| compound | space group | functional | γel [mJ/(mol K²)] |
|---|---|---|---|
| TiZnAu | I4mm | PBEsol+DMFT | 12.504 |
| cubic AuFe4Hf | F-43m | PBEsol+DMFT | 191.64 |
| tetragonal Ni3Sb | I4/mmm | PBEsol+DMFT | 10.864 |
| rhombohedral Bi2O6ScTi | R3 | PBEsol+DMFT | 6.87 |